DFT results

LiGa2SbSe2 (I-4m2, No. 119) by r²SCAN+rVV10 => cell volume V (12 atoms) 297.8 Å³
Ba4Pt2AuZn (P-6m2, No. 187) by DFT-r2SCAN => cell volume V (Z = 1) 316.1 Å³
Na5PS (P4/mmm, No. 123) by DFT-PBEsol => cell volume V (Z = 1) 152.6 Å³
La2CuSn6 (Amm2) by DFT-PBEsol => cell volume V 469.1 Å³, number of formula units Z 2